Hg3BeS4 (I-42m), electrons / r²SCAN with spin–orbit coupling (remark: The undoped crystal's own electrons and holes change the coefficient by 10 μV/K or more up to 10¹⁸ per cm³ at 900 K, and the second set's often at heavier doping and lower temperature too. Those values hang on the gap, and on giving electrons and holes the same relaxation time. r2SCAN usually makes a gap too narrow. HSE06 gives these bands a gap of 1.38 eV) / Seebeck coefficient at 900 K (doping 1e+18 per cm³) -352 μV/K / Seebeck coefficient at 900 K (doping 1e+19 per cm³) -191 μV/K / Seebeck coefficient at 900 K (doping 1e+20 per cm³) -72 μV/K
MgZrN2 (R-3m), electrons / r²SCAN with spin–orbit coupling / Seebeck coefficient at 900 K (doping 1e+18 per cm³) -639 μV/K / Seebeck coefficient at 900 K (doping 1e+19 per cm³) -442 μV/K / Seebeck coefficient at 900 K (doping 1e+20 per cm³) -249 μV/K / Seebeck coefficient at 900 K (doping 1e+21 per cm³) -92 μV/K